DFT results

AuAl in P4/nmm
functional: SG4
volume: 16 A^3/atom

Ti2V2Ir in I4/mmm
functional: r2SCAN meta-GGA
volume: 15 A^3/atom

YNi₄Ge₂ in P4₂/mnm
functional: r2SCAN meta-GGA
volume: 14 A^3/atom

ZrPtNiCd in F4̄3m
functional: GGA-PBEsol
volume: 16 A^3/atom

Ni₁₀Zn₈PbBi₂ in I4/mmm
functional: r2SCAN meta-GGA
volume: 14 A^3/atom

LaNiRuSi2 in I-4m2
functional: HSE06 hybrid DFT
volume: 17 A^3/atom

Na₂PdF₄ in P2₁/c
functional: r2SCAN meta-GGA
volume: 13 A^3/atom

Zr₂Pt₂GaSb in I4̄2d
functional: HSE06 hybrid DFT
volume: 21 A^3/atom